Calculated properties

## triclinic Ta4AgAu in P1
HSE12s results
remark: doubtful: it includes the strain energy of another functional's geometry
E_mix (ref. Ta2Au and Ta2Ag, both C2/m): 0.239 meV atom⁻¹